{"compound": "TiNb2Mo5", "space_group": "I4/mmm", "system": "vanadium replacing titanium, 1 out of 4", "method": "SevenNet-l3i5 (machine-learned potential)", "substitutional energy [eV]": 0.46}
{"compound": "MgLa2Ga2", "space_group": "P4/mbm", "system": "Li_{Ga} center, 1 out of 12", "method": "HSE", "substitutional energy [eV]": 1.20}
{"compound": "Hf2GaC", "space_group": "P63/mmc", "system": "Zn_{Ga} center, 1 out of 8", "method": "HSE", "substitutional energy [eV]": 0.99}
{"compound": "CaMg8", "space_group": "I4/mmm", "system": "Li_{Mg} center (next to 1 Ca and 11 Mg), 1 out of 24", "method": "r2SCAN+D3(BJ)", "substitutional energy [eV]": -0.02}